| Compound | Space group | System | Theory | Remark | Result |
|---|---|---|---|---|---|
| C5Br8F4N2O | C2/c | - | TM | - | harmonic average of the effective mass of holes over crystal directions 2.853 m0 |
| Ac3MnGa2O9 | C2/m | - | r²SCAN+U | - | opposite-spin valence band edge below the VBM 1.83 eV; conduction band edge splitting ΔE_c between spin channels 1.97 eV |
| Ti3W3C4 | P3m1 | - | LDA | doubtful: it includes the strain energy of another functional's geometry | formation energy per atom -0.23 eV/atom |
| Pb5ZnSe6 | C2/m | in the unit cell of Pb5CdSe6 | HISS+SOC | - | computed energy gap 0.94 eV |